First-principles data

formula	symmetry	system	functional	remark	result	experimental value
Al14 Ca11 O32	C2, monoclinic	Al-site vacancy (VAl), 2a site at x = 0, y = 0.74, z = 0, growth conditions giving the lowest defect formation energy	r2SCAN with HSE06 band edges	further charges may be stable	formation energy in the +3 charge state with the Fermi level at the valence band maximum 5.75 eV; formation energy in the +1 charge state with the Fermi level at the valence band maximum 5.59 eV; formation energy in the 0 charge state with the Fermi level at the valence band maximum 6.67 eV; formation energy in the -1 charge state with the Fermi level at the valence band maximum 8.47 eV; formation energy in the -2 charge state with the Fermi level at the valence band maximum 10.76 eV; formation energy in the -3 charge state with the Fermi level at the valence band maximum 14.59 eV	-
Ba3 Ca1 Cu6 La2 O13	Cm, monoclinic	-	r2SCAN+U	-	Cu–O nearest-neighbor distance 1.81 angstrom; Ca–O nearest-neighbor distance 2.42 angstrom; La–O nearest-neighbor distance 2.42 angstrom; Ba–O nearest-neighbor distance 2.77 angstrom	-
Ir3 Si4	Pnma, orthorhombic	-	r2SCAN	-	N(EF) with SOC 0.11 per eV per atom; cohesive energy including spin-orbit coupling 6.08 eV per atom	-
VSi	P213	-	MACE-MPA-0 (machine-learned potential)	-	volume 13.3 A^3/atom	-
Mg1 O5 Pb2	Cmcm, orthorhombic	-	HSE06	-	computed smallest direct gap 1.76 eV; bandgap calculated with spin–orbit coupling (SOC) 1.46 eV; computed lowest direct bandgap including spin-orbit interaction 1.77 eV	-
FeB-type TiB(210) with a CuZn(110) overlayer	-	-	r2SCAN+rVV10	-	W_sep 3.42 J/m2; work of adhesion (capped at twice the metal surface energy) 3.23 J/m2; contact angle (CA) 0 deg; interface distance d_int 1.64 angstrom	-
Mg1 Sb2 Te4	R-3m, rhombohedral	-	r2SCAN+rVV10	-	volume 31.6 A^3/atom	-
amorphous Hf0.83Zr0.17O2	-	-	r2SCAN+rVV10	a learned potential made the glass	high-frequency dielectric constant ε∞ 4.40; εs 21.6	-
Li1 O4 Ti2	C2/m, monoclinic	-	r2SCAN	-	shear modulus μ 68 GPa; modulus of elasticity 179 GPa	-
PdSnSb2	Cmmm	-	HSE06	without LO-TO splitting	highest optical phonon frequency at Γ 188 cm⁻¹	-
Ga1 In1 S1 Se3 Zn1	P1, triclinic	-	r2SCAN and r2SCAN+rVV10	signs depend on the cell's orientation	electro-optical coefficient r41 -3.55 pm/V; electro-optical coefficient r52 -3.54 pm/V; electro-optical coefficient r63 -3.13 pm/V; electro-optical coefficient r53 0.43 pm/V; electro-optical coefficient r11 0.29 pm/V; electro-optical coefficient r21 -0.24 pm/V	-
Pd3 Se1	Cmcm, orthorhombic	-	r2SCAN	-	elastic stiffness C44 32.2 GPa; elastic stiffness C55 20.4 GPa; elastic stiffness C66 66.2 GPa	-
Ti3Al0.75Ge0.25C2	P63/mmc	random alloy	r2SCAN	-	formation energy -0.90 eV per atom	-
In3B2AsSb4	R3m	-	PET-MAD-S 1.6 (machine-learned potential)	-	volume 26.4 A^3/atom	-
Au2GaSb	R3m	-	r2SCAN	metallic, and in good metals electrons carry most of the heat	electronic heat conductivity λe at 300 K by the Wiedemann–Franz–Lorenz law 42 W/(m·K); B/G 5.46; compressional wave velocity 3.12 km/s; shear-wave speed cs 1.20 km/s; Debye velocity 1.36 km/s; Debye characteristic temperature 146 K; minimum lattice thermal conductivity 0.40 W/(m·K)	-
Pd2 Rb1 Se3	P-3m1, trigonal	-	r2SCAN+rVV10	-	volume 26.2 A^3/atom	-
C24H30CdN4O10S2	C2, monoclinic	-	r2SCAN+rVV10	-	B0 19 GPa	-
luzonite Ga3AlAs4	P-43m	-	r2SCAN	-	formation energy relative to the convex hull 3 meV atom⁻¹; E_coh 3.44 eV per atom; crystal density 4.88 g/cm^3	-
pyrochlore lanthanum hafnate	Fd-3m, cubic	-	r2SCAN	-	crystal density 7.93 g/cm^3; energy above the convex hull of competing phases -70 meV atom⁻¹; E_coh 7.53 eV per atom	density = 7.84 g/cm³ (pyrochlore)
graphite/WSSe monolayer (Se side down) contact	-	-	r2SCAN+rVV10	-	energy per unit area to separate the interface into unrelaxed slabs 0.329 J/m2; vertical distance between the monolayer and the surface 3.59 angstrom; work function Φ of the contact 4.29 eV; vacuum-level shift ΔE_vac upon sheet adsorption 0.903 eV	-
P2 S3 Se3 Sn1	R3, rhombohedral	-	r2SCAN + SOC	The undoped crystal's own electrons and holes change the coefficient by 10 μV/K or more up to 10¹⁸ per cm³ at 900 K, and the second set's often at heavier doping and lower temperature too. Those values hang on the gap, and on giving electrons and holes the same relaxation time. r2SCAN usually makes a gap too narrow. HSE06 gives these bands a gap of 1.51 eV	σa/τ (undoped, 600 K) 0.00051 ×10¹⁸ per Ω m s; σa/τ (undoped, 900 K) 0.025 ×10¹⁸ per Ω m s; σcc/τ at zero doping and T = 600 K 9.2e-05 ×10¹⁸ per Ω m s; σcc/τ at zero doping and T = 900 K 0.0039 ×10¹⁸ per Ω m s	-
Pu1 Ra2 S6	P42/nmc, tetragonal	-	r2SCAN+rVV10	-	average net Bader charge per Ra atom 1.54 e; average net Bader charge per Pu atom 1.95 e; average net Bader charge per S atom -0.84 e	-
Bi4Ge0.2Sn0.8Te7	P-3m1, trigonal	random mixed crystal	r2SCAN+rVV10	-	mixing enthalpy ΔH_mix 1.4 meV atom⁻¹; ΔH_mix/[x(1 − x)] 0.105 eV per shared site; crystal density 7.43 g/cm^3; volume in excess of the Vegard's law prediction 0.0 %	-
Ca1 Li1 Pt1 Sr1	Cm, monoclinic	-	r2SCAN	-	average distance from Sr to its 6 nearest neighbors 3.201 angstrom; average distance from Ca to its 6 nearest neighbors 3.088 angstrom	-